Simulation summary

Calculations on Ga2Al4As3N3 (P3m1) with PBEsol yield a conventional cell volume (12 atoms) of 191.9 Å³.
With PBE, we obtain for Hg1 Se2 Zn1 (R3m) a volume of the unit cell (hexagonal axes) of 327.3 Å³, a number of formula units Z of 3 and a volume per atom of 27.27 Å³.
With r2SCAN, we obtain for Sr3 Zn4 (Immm) a conventional cell volume of 402.6 Å³ and a number of formula units Z of 2.
Calculations on RbSeO2F (Ama2) with r2SCAN yield a cell volume (Z = 4) of 407.2 Å³.
Calculations on Lu3O3SCl (R-3m) with r2SCAN+rVV10 yield a cell volume V (hexagonal axes, 48 atoms) of 781.9 Å³ and a volume per atom of 16.29 Å³.
Calculations on Cu1 Ir1 (Fddd) with r2SCAN+SOC yield a cell volume V of 208.1 Å³, a number of formula units Z of 8 and a volume per atom of 13.00 Å³.
Calculations on Cu3 V1 Y2 (R-3m) with PET-OMat-S (machine-learned potential) yield a cell volume V (hexagonal axes, Z = 3) of 320.0 Å³.
Calculations on Bi1 Ge2 In1 Te5 (P3m1) with rev-vdW-DF2 yield a unit cell volume of 271.3 Å³ and a number of atoms in the cell of 9.